Computed values

When a sheet of Sr2ZnO2I2 (I4/mmm) (3 layers) is calculated with rVV10, the cleavage energy is 0.33 J/m2.

When an isolated sheet of HfSbSe₄ (C2/m) (layer count 2) is calculated with optB88-vdW, the cleavage energy is 0.38 J/m2.

We ran rVV10 on an isolated sheet of CaSb₂F₁₂ (P1̄) (layer count 2) and found that its cleavage energy is 0.25 J/m2.

We ran rVV10 on an isolated sheet of InClBr₂ (C2) (layer count 2) and found that its cleavage energy is 0.24 J/m2.

We ran r²SCAN+rVV10 on a sheet of W2Mo3S5Se5 (Cm) (1 layer) and found that its cleavage energy is 0.36 J/m2.

We ran BEEF-vdW on an isolated sheet of ScPoBr (Pmmn) (layer count 2) and found that its cleavage energy is 0.18 J/m2.

We ran rVV10 on an isolated sheet of silicon monotelluride (SiTe) (Cmc2₁) (layer number N = 1) and found that its cleavage energy is 0.40 J/m2.

We ran HSE06+D3 on an isolated sheet of SbSeCl (C2/m) (layer count 2) and found that its cleavage energy is 0.20 J/m2.

We ran r²SCAN+D3(BJ) on an isolated sheet of TaSn₂PtSe₈ (Pm) (layer count 2) and found that its cleavage energy is 0.35 J/m2.

We ran HSE06+D3 on an isolated sheet of Sn₂S₃Se (C2/m) (layer count 2) and found that its cleavage energy is 0.21 J/m2.

When an isolated sheet of WMoSeTe₃ (Pmn2₁) (layer count 2) is calculated with rVV10, the cleavage energy is 0.48 J/m2.

We ran rVV10 on an isolated sheet of TiGeTe₄ (Cmc2₁) (layer number N = 1) and found that its cleavage energy is 0.47 J/m2.

We ran optB88-vdW on an isolated sheet of TlNbOBr₄ (C2) (layer number N = 1) and found that its cleavage energy is 0.33 J/m2.

When an isolated sheet of Sn₂GeS₂Se₄ (C2/m) (layer count 2) is calculated with HSE06+D3, the cleavage energy is 0.23 J/m2.

We ran r²SCAN+D3(BJ) on a sheet of TaW2S3Se3 (Cm) (3 layers) and found that its cleavage energy is 0.53 J/m2.

We ran HSE06+D3 on an isolated sheet of ZrPt₂S₆ (C2/m) (layer number N = 1) and found that its cleavage energy is 0.29 J/m2.

When a sheet of W2O3I4 (C2/m) (2 layers) is calculated with rVV10, the cleavage energy is 0.33 J/m2.

We ran r²SCAN+D4 on an isolated sheet of strontium diiodide (SrI₂) (R3̄m) (layer count 2) and found that its cleavage energy is 0.11 J/m2.

When an isolated sheet of 4Hb-tantalum disulphide (layer number N = 1) is calculated with r²SCAN+D3(BJ), the cleavage energy is 0.55 J/m2.

When an isolated sheet of RhClI₂ (C2/m) (layer count 2) is calculated with PET-MAD-S 1.6+D3(BJ) (machine-learned potential), the cleavage energy is 0.27 J/m2.

We ran MACE-MPA-0+D3(BJ) (machine-learned potential) on a sheet of BiTe2 (C2/m) (1 layer) and found that its cleavage energy is 0.64 J/m2.

We ran r²SCAN+D3(BJ)-ATM on an isolated sheet of Pd₂GeO₆ (C2/m) (layer count 3) and found that its cleavage energy is 0.31 J/m2.

When a sheet of AlPS4 (C2/m) (1 layer) is calculated with r²SCAN+D3(BJ), the cleavage energy is 0.29 J/m2.

When a sheet of Sb2SeTe2 (P2/m) (1 layer) is calculated with rVV10, the cleavage energy is 0.43 J/m2.

When an isolated sheet of titanium(II) telluride (TiTe) (P4/nmm) (layer count 4) is calculated with rVV10, the cleavage energy is 0.58 J/m2.

When an isolated sheet of H₃OBr (R3m) (layer count 3) is calculated with r²SCAN+rVV10, the cleavage energy is 0.26 J/m2.

When an isolated sheet of Sr₂CaI₆ (C2/m) (layer count 2) is calculated with HSE06+D3, the cleavage energy is 0.11 J/m2.